Simulation summary

Within r2SCAN+rVV10, Dy3CuSiS7 (No. 173) is found to have a conventional cell volume (Z = 2) of 473.3 Å³ and a volume per atom of 19.72 Å³.
Within GGA-PBEsol, Mn4CoPd (No. 123) (remark: doubtful) is found to have a conventional cell volume of 73.20 Å³, a number of formula units Z of 1 and a volume per atom of 12.20 Å³.